Computed values

- rhombohedral In3Se4 in No. 166: r²SCAN superconducting pairing gap 0.30 meV, relative variation of the superconducting energy gap Δ 59 %, superconducting London penetration depth 78 nm, coherence length 360 nm, Sommerfeld constant γ including the electron-phonon factor (1 + λ) 3.9 mJ/(K² mol of formula units), total DOS at the Fermi level (both spins) 0.14 per eV per atom
- hexagonal SnNb3S6 in No. 182: r²SCAN superconducting pairing gap 0.037 meV, superconducting London penetration depth 100 nm, coherence length 1600 nm, Sommerfeld constant γ including the electron-phonon factor (1 + λ) 9.4 mJ/(K² mol of formula units), total DOS at the Fermi level (both spins) 0.29 per eV per atom, plasma frequency ωp 2.3 eV
- tetragonal Nb2Ge in No. 140: r²SCAN superconducting pairing gap 0.82 meV, relative variation of the superconducting energy gap Δ 78 %, superconducting London penetration depth 78 nm, coherence length 49 nm, Sommerfeld constant γ including the electron-phonon factor (1 + λ) 8.1 mJ/(K² mol of formula units), total DOS at the Fermi level (both spins) 0.67 per eV per atom